Calculated properties

Nb6IrAl [Pm-3] / DFT-r2SCAN / enthalpy of formation -0.39 eV per atom